Computed values

DFT-PBEsol predicts that ZnPdMg<sub>5</sub> [#123] has a volume of the unit cell of 138.6 Å³, a number of formula units Z of 1 and a volume per atom of 19.80 Å³.

r²SCAN+rVV10 predicts that YCa<sub>3</sub>Te<sub>4</sub> [#65] has a unit cell volume (16 atoms) of 493.6 Å³.

DFT-HSE06 gives SnGa<sub>2</sub>CaO<sub>6</sub> [#148] a unit-cell volume (hexagonal axes) of 389.7 Å³ and a number of formula units Z of 3.

r²SCAN+D3(BJ)-ATM predicts that C<sub>7</sub>H<sub>5</sub>P [#7] has a unit cell volume of 313.8 Å³ and a number of formula units Z of 2.

SevenNet-l3i5 (machine-learned potential) predicts that cobalt arsenide (CoAs) [#186] has a cell volume of 62.75 Å³, a number of formula units Z of 2 and a volume per atom of 15.69 Å³.

DFT-r2SCAN predicts that Al<sub>4</sub>Ga<sub>4</sub>OsRu<sub>3</sub> [#153] has a unit cell volume of 498.2 Å³ and a number of atoms in the cell of 36.

PET-OMat-S (machine-learned potential) gives hexagonal WO3 [P6/mmm] a cell volume of 187.8 Å³ and a number of atoms in the cell of 12.

rVV10 predicts that Sn<sub>2</sub>VS<sub>3</sub>Se<sub>3</sub> [#146] has a cell volume V (hexagonal axes, Z = 3) of 646.3 Å³ and a volume per atom of 23.94 Å³.

DFT-PBEsol gives CoAg2Cu [Ama2] a cell volume (Z = 4) of 223.0 Å³ and a volume per atom of 13.94 Å³.

DFT-r2SCAN predicts that rock-salt GeS [Fm-3m] has a unit cell volume (8 atoms) of 157.0 Å³.

PBE+D3(BJ) predicts that palladium thiophosphate (Pd<sub>3</sub>P<sub>2</sub>S<sub>8</sub>) [#164] has a unit-cell volume of 290.3 Å³ and a number of formula units Z of 1.

PET-OMat-S (machine-learned potential) predicts that HgInLaTe<sub>3</sub> [#63] has a conventional cell volume of 850.0 Å³ and a number of formula units Z of 4.

r²SCAN+rVV10 predicts that Co<sub>2</sub>Pr<sub>2</sub>I [#194] has a volume of the unit cell of 251.8 Å³ and a number of atoms in the cell of 10.

DFT-r2SCAN gives Ho3N2 [P-3m1] a volume of the unit cell (5 atoms) of 89.05 Å³.

DFT-PBE gives AlTi<sub>2</sub>N [#194] a volume of the unit cell (Z = 2) of 106.1 Å³.

DFT (LDA) predicts that cubic magnesium germanide has a cell volume of 255.6 Å³ and a number of formula units Z of 4.